Computed values

With PBEsol, we obtain for hexagonal Sr-Al-Bi compound SrAl2Bi2 in No. 194 a shear modulus (Hill average) of 23.11 GPa, a Young's modulus (Hill average) of 58.29 GPa, an elastic constant C11 of 74.75 GPa, an elastic constant C12 of 28.55 GPa, an elastic constant C13 of 23.86 GPa and an elastic constant C33 of 65.38 GPa.
Calculations on tetragonal Sr-Ca-Al compound SrCa2Al in No. 99 with PET-OMAD-S (machine-learned potential) yield a shear modulus (Hill average) of 12.02 GPa, a Young's modulus (Hill average) of 30.32 GPa, an elastic constant C11 of 36.01 GPa, an elastic constant C12 of 12.18 GPa, an elastic constant C13 of 18.00 GPa and an elastic constant C33 of 23.54 GPa.
Calculations on Li2TlGaS4 in I-4 with PET-OMAD-S+D3(BJ) (machine-learned potential) yield a shear modulus (Hill average) of 17.52 GPa, a Young's modulus (Hill average) of 46.48 GPa, an elastic constant C11 of 56.65 GPa, an elastic constant C12 of 34.97 GPa, an elastic constant C13 of 39.17 GPa and an elastic constant C33 of 64.25 GPa.
With MACE-MPA-0 (machine-learned potential), we obtain for Li2AgPS4 in I-42m a shear modulus (Hill average) of 12.89 GPa, a Young's modulus (Hill average) of 34.10 GPa, an elastic constant C11 of 54.90 GPa, an elastic constant C12 of 31.96 GPa, an elastic constant C13 of 24.61 GPa and an elastic constant C33 of 32.60 GPa.
With SG4, we obtain for orthorhombic mercury cadmium telluride (HgCd2Te3) in No. 44 a shear modulus (Hill average) of 13.54 GPa, a Young's modulus (Hill average) of 36.60 GPa, a Poisson's ratio (Hill average) of 0.352, a longitudinal speed of sound in a polycrystal of 3.014 km/s and a transverse speed of sound in a polycrystal of 1.442 km/s.
Calculations on rock-salt strontium sulphide with PET-OMAD-S (machine-learned potential) yield a shear modulus (Hill average) of 32.16 GPa, a Young's modulus (Hill average) of 79.83 GPa, an elastic constant C11 of 117.0 GPa, an elastic constant C12 of 18.60 GPa, an elastic constant C44 of 24.03 GPa and a highest zone-centre vibration of the computed cell of 216.3 cm⁻¹.
Calculations on MgSc2InN in P4/mmm with MACE-MPA-0 (machine-learned potential) yield a shear modulus (Hill average) of 61.69 GPa, a Young's modulus (Hill average) of 150.4 GPa, an elastic constant C11 of 167.5 GPa, an elastic constant C12 of 69.04 GPa, an elastic constant C13 of 60.53 GPa and an elastic constant C33 of 109.5 GPa.
With PBEsol, we obtain for tetragonal In6As5Sb in No. 115 a shear modulus (Hill average) of 24.78 GPa, a Young's modulus (Hill average) of 64.33 GPa, an elastic constant C11 of 90.83 GPa, an elastic constant C12 of 26.73 GPa, an elastic constant C13 of 42.11 GPa and an elastic constant C33 of 74.36 GPa.
Calculations on tetragonal Ti-Pt-Ni-Zn compound TiPtNiZn in No. 119 with SevenNet-0 (machine-learned potential) (remark: doubtful: it relaxed to a cell whose proportions differ from the given one's by over 8%) yield a shear modulus (Hill average) of 24.19 GPa, a Young's modulus (Hill average) of 69.10 GPa, an elastic constant C11 of 189.5 GPa, an elastic constant C12 of 141.3 GPa, an elastic constant C13 of 152.9 GPa and an elastic constant C33 of 174.7 GPa.
With MACE-MPA-0 (machine-learned potential), we obtain for orthorhombic LiSnNO in No. 59 a shear modulus (Hill average) of 67.47 GPa, a Young's modulus (Hill average) of 168.0 GPa, a Poisson's ratio (Hill average) of 0.245, a longitudinal speed of sound in a polycrystal of 5.848 km/s, a transverse speed of sound in a polycrystal of 3.399 km/s and an elastic Debye temperature of 503.9 K.
With PBEsol, we obtain for trigonal SrMg2As2O8 in No. 147 a shear modulus (Hill average) of 22.81 GPa, a Young's modulus (Hill average) of 62.04 GPa, an elastic constant C11 of 114.3 GPa, an elastic constant C12 of 60.34 GPa and an elastic constant C13 of 53.73 GPa.
Calculations on hexagonal titanium vanadium indium carbide (TiVInC) in No. 187 with PET-OMAD-S (machine-learned potential) yield a shear modulus (Hill average) of 88.16 GPa, a Young's modulus (Hill average) of 217.6 GPa, an elastic constant C11 of 252.1 GPa, an elastic constant C12 of 69.49 GPa, an elastic constant C13 of 84.55 GPa and an elastic constant C33 of 245.1 GPa.